Calculated properties

With DFT (r2SCAN), we obtain for Be4SeTe3 (P-4m2) a unit cell volume of 170.3 Å³ and a number of formula units Z of 1. With r²SCAN+rVV10, we obtain for yellow-phase RbSnI3 (Pnma) a volume of the conventional unit cell of 859.4 Å³ and a number of atoms in the cell of 20.